First-principles data

Compound & Space group & Functional & Result \\
\hline
Ni2AuZn & P4/mmm & r²SCAN & magnitude of ms(Ni) with SOC 0.40 μ_B; total spin mag. moment incl. SO coupling 0.72 μB per formula unit \\
Am2RbSbS8 & Cm & r2SCAN+rVV10 & magnitude of ms(Am) with SOC 5.28 μ_B; magnitude of ms(S) with SOC 0.12 μ_B; total spin mag. moment incl. SO coupling 9.69 μB per formula unit \\
PuBr3·6H2O & P2/c & r2SCAN+rVV10 & magnitude of ms(Pu) with SOC 4.34 μ_B; total spin mag. moment incl. SO coupling 4.85 μB per formula unit \\
SnCo5Sc2Si2 & P4/mbm & r²SCAN & magnitude of ms(Sc) with SOC 0.18 μ_B; total spin mag. moment incl. SO coupling 2.23 μB per formula unit \\
PtIrCr2 & Pmm2 & r²SCAN & magnitude of ms(Cr) with SOC 2.78 μ_B \\
CrZn2Cs2Te4 & C2/m & r2SCAN+rVV10 & magnitude of ms(Cr) with SOC 3.78 μ_B \\
Co9ThSi2 & I4_1/amd & r²SCAN & magnitude of ms(Th) with SOC 0.23 μ_B; magnitude of ms(Co) with SOC 1.58 μ_B; total spin mag. moment incl. SO coupling 12.59 μB per formula unit \\
MnSbSe3 & Pnma & r2SCAN+rVV10 & magnitude of ms(Mn) with SOC 3.87 μ_B; total spin mag. moment incl. SO coupling 4.00 μB per formula unit \\
Bi2NiY6 & P-62m & r2SCAN+rVV10 & magnitude of ms(Ni) with SOC 0.24 μ_B; total spin mag. moment incl. SO coupling 4.53 μB per formula unit \\
UTlK2Br6 & C2/m & r2SCAN+U & magnitude of ms(U) with SOC 2.66 μ_B; total spin mag. moment incl. SO coupling 2.90 μB per formula unit \\
LiRhTeO6 & P-31c & r²SCAN & magnitude of ms(Rh) with SOC 0.77 μ_B \\
ReGd4Br4 & P4/ncc & r2SCAN+rVV10 & magnitude of ms(Gd) with SOC 7.10 μ_B; magnitude of ms(Re) with SOC 0.64 μ_B; total spin mag. moment incl. SO coupling 28.90 μB per formula unit \\